G-phase MnAl$_{12}$; r²SCAN; largest on-site spin moment (sphere-integrated) 2.09 μ_B
Cd$_{2}$P$_{6}$O$_{17}$ (P2$_{1}$/c, monoclinic); r²SCAN; mean net atomic charge of Cd from Bader analysis 1.52 e; mean net atomic charge of P from Bader analysis 3.88 e; mean net atomic charge of O from Bader analysis -1.55 e